GGA-PBEsol gives ordered Hf₀.₅Zr₀.₅Cr₂ (F4̄3m, No. 216) a bulk modulus of 200 GPa.
HSE06 hybrid DFT gives a silicon dopant on an aluminum site complexed with a missing arsenic atom (Si_Al–v_As) in zinc-blende AlAs (remark: Si_Al–v_As can rearrange into a lower defect) a binding energy (positive if they attract) (Fermi level at the valence band's top) of -0.75 eV, a binding energy (positive if they attract) (Fermi level at mid-gap) of 0.18 eV, a binding energy (positive if they attract) (Fermi level at the conduction band's bottom) of 1.19 eV and a binding energy (positive if they attract) (between neutral defects) of 1.56 eV.
r2SCAN meta-GGA gives Mg₃Ta₂O₈ (C2/c, No. 15) a nearest neighbours (Ta–O) of 1.89 Å and a nearest neighbours (Mg–O) of 1.95 Å.
r²SCAN+rVV10 gives RbSc₅Te₈ (C2/m, No. 12) (evaluated at temperature T = 300 K) a median speed (heat carriers along the best direction) of 1.2 km/s and a median lifetime (heat carriers along the best direction) of 5.3 ps.
DD-RSH-CAM predicts that CO₂ (Pnma, No. 62) (under 0.5 GPa) has a theoretical smallest direct gap of 12.36 eV.
r2SCAN meta-GGA gives Dy₃NiAlS₇ (P6₃, No. 173) a hole mass (in the ab plane) of 1.9 m_e and a hole mass (along c) of 3.7 m_e.
r2SCAN meta-GGA predicts that Ta₂Nb₃Mo₂ (R3̄m, No. 166) has a surface energy of the lowest termination of the easiest face of 2.37 J/m² and a work function of the lowest termination of the easiest face of 4.70 eV.
r2SCAN meta-GGA gives KCd(NO₂)₃ (R3, No. 146) an elastic constant (C15) of 0.0 GPa.
r2SCAN meta-GGA predicts that Sr₂Zn₂O₂SeS (P3m1, No. 156) has a rms displacement along one axis at 0 K (Sr) of 0.043 Å, a rms displacement along one axis at 0 K (Zn) of 0.047 Å, a rms displacement along one axis at 0 K (O) of 0.059 Å, a rms displacement along one axis at 0 K (Se) of 0.043 Å and a rms displacement along one axis at 0 K (S) of 0.052 Å.
HSE06 hybrid DFT predicts that Cs₃NaCr₂Br₉ (P3̄m1, No. 164) has a theoretical band gap of 0.40 eV.
r²SCAN+U gives KCoTiO₄ (I4̄, No. 82) a theoretical least direct gap of 1.48 eV.
r2SCAN meta-GGA predicts that MoRu₆Al₅ (Immm, No. 71) has an interband ε2 (3 eV) of 23 and an interband ε2 (5 eV) of 8.5.